Crystal; Space group; Functional; Density of states at the Fermi level [per eV per atom]
Sr3Rh2Sb4; C2/m; r²SCAN+rVV10; 0.43
AgAu₄Zn₂Al; R3̄m, rhombohedral; r2SCAN meta-GGA; 0.24
Ca₄Au₃Sn; Pmm2, orthorhombic; r2SCAN meta-GGA; 0.49
Li₂PtGa₂; R3̄m, rhombohedral; r2SCAN meta-GGA; 0.24
Pd₄Cu₃Au₂; C2/m, monoclinic; r2SCAN meta-GGA; 0.48
Ca₂Ir₂GaAl₃; Cm, monoclinic; r2SCAN meta-GGA; 0.44
LiCo₅Al₆; Cmmm, orthorhombic; r2SCAN meta-GGA; 0.34
ordered HfGa₀.₅Al₀.₅; P2₁/m, monoclinic; r2SCAN meta-GGA; 0.52